Within DFT-r2SCAN, Y4PtTeS2 (P2/m) is found to have an imaginary part of the dielectric constant due to interband transitions at 0.5 eV of 39, an imaginary part of the dielectric constant due to interband transitions at 0.75 eV of 27, an imaginary part of the dielectric constant due to interband transitions at 1 eV of 19, an imaginary part of the dielectric constant due to interband transitions at 1.25 eV of 13, an imaginary part of the dielectric constant due to interband transitions at 1.5 eV of 7.5 and an imaginary part of the dielectric constant due to interband transitions at 2 eV of 5.7. Ba3Rh4In2 (C2/m) was studied in DFT-r2SCAN, where its imaginary part of the dielectric constant due to interband transitions at 3 eV equals 11 and its imaginary part of the dielectric constant due to interband transitions at 5 eV equals 3.3. Within r2SCAN+rVV10, LaY2As3 (Immm) is found to have an imaginary part of the dielectric constant due to interband transitions at 0.5 eV of 1.5, an imaginary part of the dielectric constant due to interband transitions at 0.75 eV of 6.4, an imaginary part of the dielectric constant due to interband transitions at 1 eV of 8.9, an imaginary part of the dielectric constant due to interband transitions at 1.25 eV of 9.6, an imaginary part of the dielectric constant due to interband transitions at 1.5 eV of 11 and an imaginary part of the dielectric constant due to interband transitions at 2 eV of 9.4. Within r2SCAN+rVV10, Ag4Sn2Te5 (R-3m) is found to have an imaginary part of the dielectric constant due to interband transitions at 0.5 eV of 36, an imaginary part of the dielectric constant due to interband transitions at 0.75 eV of 22, an imaginary part of the dielectric constant due to interband transitions at 1 eV of 13, an imaginary part of the dielectric constant due to interband transitions at 1.25 eV of 10, an imaginary part of the dielectric constant due to interband transitions at 1.5 eV of 9.5 and an imaginary part of the dielectric constant due to interband transitions at 2 eV of 19. Within DFT-r2SCAN, BaAcPd2P2 (P-3m1) is found to have an imaginary part of the dielectric constant due to interband transitions at 0.5 eV of 17, an imaginary part of the dielectric constant due to interband transitions at 0.75 eV of 14, an imaginary part of the dielectric constant due to interband transitions at 1 eV of 11, an imaginary part of the dielectric constant due to interband transitions at 1.25 eV of 4.5, an imaginary part of the dielectric constant due to interband transitions at 1.5 eV of 5.7 and an imaginary part of the dielectric constant due to interband transitions at 2 eV of 13. Y3RuPt2InSn2 (Amm2) was studied in DFT-r2SCAN, where its imaginary part of the dielectric constant due to interband transitions at 3 eV equals 16 and its imaginary part of the dielectric constant due to interband transitions at 5 eV equals 8.4. Within DFT-r2SCAN, Y2ScZn3 (P-3m1) is found to have an imaginary part of the dielectric constant due to interband transitions at 0.5 eV of 10, an imaginary part of the dielectric constant due to interband transitions at 0.75 eV of 5.8, an imaginary part of the dielectric constant due to interband transitions at 1 eV of 12, an imaginary part of the dielectric constant due to interband transitions at 1.25 eV of 19, an imaginary part of the dielectric constant due to interband transitions at 1.5 eV of 19 and an imaginary part of the dielectric constant due to interband transitions at 2 eV of 17. Within DFT-r2SCAN, Pd5PtZn4 (P4/mmm) is found to have an imaginary part of the dielectric constant due to interband transitions at 0.5 eV of 71, an imaginary part of the dielectric constant due to interband transitions at 0.75 eV of 46, an imaginary part of the dielectric constant due to interband transitions at 1 eV of 32, an imaginary part of the dielectric constant due to interband transitions at 1.25 eV of 19, an imaginary part of the dielectric constant due to interband transitions at 1.5 eV of 15 and an imaginary part of the dielectric constant due to interband transitions at 2 eV of 14. La2Pd2Pt4Si (I4/mmm) was studied in DFT-r2SCAN, where its imaginary part of the dielectric constant due to interband transitions at 0.5 eV equals 63, its imaginary part of the dielectric constant due to interband transitions at 0.75 eV equals 43, its imaginary part of the dielectric constant due to interband transitions at 1 eV equals 32, its imaginary part of the dielectric constant due to interband transitions at 1.25 eV equals 31, its imaginary part of the dielectric constant due to interband transitions at 1.5 eV equals 27 and its imaginary part of the dielectric constant due to interband transitions at 2 eV equals 17. ordered Ga0.6Al0.4 (P-1) was studied in DFT-r2SCAN, where its imaginary part of the dielectric constant due to interband transitions at 3 eV equals 5.1 and its imaginary part of the dielectric constant due to interband transitions at 5 eV equals 0.99. Ca3Ga2Al3 (P63/mmc) was studied in DFT-r2SCAN, where its imaginary part of the dielectric constant due to interband transitions at 0.5 eV equals 44, its imaginary part of the dielectric constant due to interband transitions at 0.75 eV equals 29, its imaginary part of the dielectric constant due to interband transitions at 1 eV equals 35, its imaginary part of the dielectric constant due to interband transitions at 1.25 eV equals 32, its imaginary part of the dielectric constant due to interband transitions at 1.5 eV equals 27 and its imaginary part of the dielectric constant due to interband transitions at 2 eV equals 21. Y4NSeS2 (P2/m) was studied in DFT-r2SCAN, where its imaginary part of the dielectric constant due to interband transitions at 3 eV equals 2.2 and its imaginary part of the dielectric constant due to interband transitions at 5 eV equals 5.6. Within DFT-r2SCAN, Rh2SbTe (P-6m2) is found to have an imaginary part of the dielectric constant due to interband transitions at 0.5 eV of 81, an imaginary part of the dielectric constant due to interband transitions at 0.75 eV of 25, an imaginary part of the dielectric constant due to interband transitions at 1 eV of 27, an imaginary part of the dielectric constant due to interband transitions at 1.25 eV of 28, an imaginary part of the dielectric constant due to interband transitions at 1.5 eV of 21 and an imaginary part of the dielectric constant due to interband transitions at 2 eV of 12. Within DFT-r2SCAN, Ta3Nb4 (I4/mmm) is found to have an imaginary part of the dielectric constant due to interband transitions at 0.5 eV of 12, an imaginary part of the dielectric constant due to interband transitions at 0.75 eV of 6.2, an imaginary part of the dielectric constant due to interband transitions at 1 eV of 6.8, an imaginary part of the dielectric constant due to interband transitions at 1.25 eV of 8.8, an imaginary part of the dielectric constant due to interband transitions at 1.5 eV of 9.4 and an imaginary part of the dielectric constant due to interband transitions at 2 eV of 11. La4YSc3Se8 (R-3m) was studied in DFT-r2SCAN, where its imaginary part of the dielectric constant due to interband transitions at 0.5 eV equals 38, its imaginary part of the dielectric constant due to interband transitions at 0.75 eV equals 7.7, its imaginary part of the dielectric constant due to interband transitions at 1 eV equals 3.7, its imaginary part of the dielectric constant due to interband transitions at 1.25 eV equals 2.8, its imaginary part of the dielectric constant due to interband transitions at 1.5 eV equals 2.5 and its imaginary part of the dielectric constant due to interband transitions at 2 eV equals 2.5. Sr3Mg6In5 (Immm) was studied in DFT-r2SCAN, where its imaginary part of the dielectric constant due to interband transitions at 0.5 eV equals 43, its imaginary part of the dielectric constant due to interband transitions at 0.75 eV equals 29, its imaginary part of the dielectric constant due to interband transitions at 1 eV equals 30, its imaginary part of the dielectric constant due to interband transitions at 1.25 eV equals 32, its imaginary part of the dielectric constant due to interband transitions at 1.5 eV equals 37 and its imaginary part of the dielectric constant due to interband transitions at 2 eV equals 28.